Calculated properties

WC-type MoP (0001)/C40 NbGe2 (0001)
functional: r2SCAN+rVV10
work of separation: 4.76 J/m2
shortest distance across the interface: 2.46 Å
contact potential across the interface: -0.07 eV